Simulation summary

Q: What does HSE06 give for the (010) surface of KClO3 [Pnma] (ending in O over KClO, from the bulk band edges)?
A: The surface ionization energy is 8.05 eV.

Task: estimate the HSE06 result for tin incorporated on the indium sublattice (Sn_{In}) in InAsS4 [I-4, #82].
Answer: transition level above valence band (+1/-1) 2.02 eV and transition level below conduction band (+1/-1) 0.92 eV